First-principles data

Mg(VO)2(PO4)2 (space group P21/c), at 600 K by r2SCAN+U => median free path (heat carriers) 13 nm, median speed (heat carriers) 3.7 km/s, median lifetime (heat carriers) 3.2 ps
MnAl2Te4 (space group I-4), at 600 K by r2SCAN+rVV10 => median free path (heat carriers) 39 nm, median speed (heat carriers) 1.8 km/s, median lifetime (heat carriers) 18 ps
trigonal Bi₂AcLi₂Na (space group No. 164), T = 600 K by r2SCAN+rVV10 => median free path (heat carriers) 31 nm, median speed (heat carriers) 1.6 km/s, median lifetime (heat carriers) 18 ps
tetragonal AuRbO (space group No. 139), T = 300 K by DFT (r2SCAN) => median free path (heat carriers) 21 nm, median speed (heat carriers) 1.2 km/s, median lifetime (heat carriers) 14 ps
tetragonal WCrBiO₆ (space group No. 102), T = 600 K by r2SCAN+U => median free path (heat carriers) 3.9 nm, median speed (heat carriers) 2.3 km/s, median lifetime (heat carriers) 1.7 ps
rhombohedral In₂CoGeO₆ (space group No. 146), T = 300 K by r2SCAN+U => median free path (heat carriers) 75 nm, median speed (heat carriers) 3.1 km/s, median lifetime (heat carriers) 21 ps
monoclinic CuCaGe₂O₆ (space group No. 14), T = 600 K by DFT (r2SCAN) => median free path (heat carriers) 9.6 nm, median speed (heat carriers) 2.9 km/s, median lifetime (heat carriers) 2.9 ps
ilmenite-type sodium bismuthate(V), T = 300 K by DFT (r2SCAN) => median free path (heat carriers) 33 nm, median speed (heat carriers) 2.4 km/s, median lifetime (heat carriers) 14 ps
tetragonal CdBeGe₂P₄ (space group No. 82), T = 300 K by DFT (r2SCAN) => median free path (heat carriers) 400 nm, median speed (heat carriers) 2.9 km/s, median lifetime (heat carriers) 110 ps
orthorhombic Sn₂Rh (space group No. 64), T = 600 K by DFT (r2SCAN) => median free path (heat carriers) 14 nm, median speed (heat carriers) 2.2 km/s, median lifetime (heat carriers) 4.6 ps
rhombohedral YCaAsSe (space group No. 160), T = 300 K by r2SCAN+rVV10 => median free path (heat carriers) 35 nm, median speed (heat carriers) 2.2 km/s, median lifetime (heat carriers) 16 ps
CaHfS3 (space group Pnma), at 600 K by DFT (r2SCAN) => median free path (heat carriers) 15 nm, median speed (heat carriers) 2.4 km/s, median lifetime (heat carriers) 4.9 ps
TlBS3 (space group P21/c), at 300 K by DFT (r2SCAN) => median free path (heat carriers) 1.9 nm, median speed (heat carriers) 1.6 km/s, median lifetime (heat carriers) 1.3 ps
triclinic MgIn₂B₂O₆ (space group No. 2), T = 300 K by DFT (r2SCAN) => median free path (heat carriers) 20 nm, median speed (heat carriers) 2.5 km/s, median lifetime (heat carriers) 7.2 ps
monoclinic Sn₂MnSr₂O₈ (space group No. 12), T = 600 K by r2SCAN+U => median free path (heat carriers) 35 nm, median speed (heat carriers) 3.0 km/s, median lifetime (heat carriers) 10 ps
monoclinic BiKGeS₄ (space group No. 14), T = 300 K by r2SCAN+rVV10 => median free path (heat carriers) 12 nm, median speed (heat carriers) 1.7 km/s, median lifetime (heat carriers) 5.0 ps
monoclinic GeTeSe (space group No. 12), T = 600 K by r2SCAN+rVV10 => median free path (heat carriers) 4.7 nm, median speed (heat carriers) 2.0 km/s, median lifetime (heat carriers) 1.7 ps
ScAlCr2O6 (space group R3), at 300 K by r2SCAN+U => median free path (heat carriers) 76 nm, median speed (heat carriers) 4.7 km/s, median lifetime (heat carriers) 14 ps
monoclinic CoB₂O₄ (cobalt metaborate) (space group No. 15), T = 600 K by r2SCAN+U => median free path (heat carriers) 7.7 nm, median speed (heat carriers) 4.2 km/s, median lifetime (heat carriers) 2.0 ps
rhombohedral Ga₄B₆O₁₅ (space group No. 146), T = 600 K by DFT (r2SCAN) => median free path (heat carriers) 26 nm, median speed (heat carriers) 3.8 km/s, median lifetime (heat carriers) 6.1 ps
orthorhombic ZnSr₂S₃ (space group No. 62), T = 600 K by DFT (r2SCAN) => median free path (heat carriers) 9.7 nm, median speed (heat carriers) 2.4 km/s, median lifetime (heat carriers) 3.5 ps
double perovskite IrNd₂NaO₆, T = 600 K by DFT (r2SCAN) => median free path (heat carriers) 13 nm, median speed (heat carriers) 2.4 km/s, median lifetime (heat carriers) 4.8 ps
cubic ZrSr₆O₈ (space group No. 225), T = 600 K by DFT (r2SCAN) => median free path (heat carriers) 22 nm, median speed (heat carriers) 3.3 km/s, median lifetime (heat carriers) 6.7 ps
triclinic V₂TaTiO₆ (space group No. 1), T = 300 K by r2SCAN+U => median free path (heat carriers) 85 nm, median speed (heat carriers) 3.3 km/s, median lifetime (heat carriers) 21 ps
rhombohedral YGd₃O₆ (space group No. 148), T = 600 K by DFT (r2SCAN) => median free path (heat carriers) 49 nm, median speed (heat carriers) 2.7 km/s, median lifetime (heat carriers) 17 ps
monoclinic Ba₂PdP₂O₈ (space group No. 12), T = 300 K by DFT (r2SCAN) => median free path (heat carriers) 35 nm, median speed (heat carriers) 2.5 km/s, median lifetime (heat carriers) 13 ps
rhombohedral CoSnO₃ (cobalt metastannate) (space group No. 161), T = 600 K by r2SCAN+U => median free path (heat carriers) 32 nm, median speed (heat carriers) 3.4 km/s, median lifetime (heat carriers) 8.6 ps
rhombohedral VGaIn₂O₆ (space group No. 146), T = 300 K by r2SCAN+U => median free path (heat carriers) 39 nm, median speed (heat carriers) 3.2 km/s, median lifetime (heat carriers) 11 ps
orthorhombic In₂Se₃ (diindium triselenide) (space group No. 44), T = 600 K by r2SCAN+rVV10 => median free path (heat carriers) 7.2 nm, median speed (heat carriers) 1.4 km/s, median lifetime (heat carriers) 5.8 ps
LiCuO2 (space group C2/m), at 300 K by DFT (r2SCAN) => median free path (heat carriers) 17 nm, median speed (heat carriers) 4.5 km/s, median lifetime (heat carriers) 3.4 ps
monoclinic BiCsO₂ (space group No. 15), T = 300 K by DFT (r2SCAN) => median free path (heat carriers) 13 nm, median speed (heat carriers) 1.6 km/s, median lifetime (heat carriers) 9.0 ps
hexagonal lanthanum oxysulfide, T = 600 K by DFT (r2SCAN) => median free path (heat carriers) 33 nm, median speed (heat carriers) 2.8 km/s, median lifetime (heat carriers) 11 ps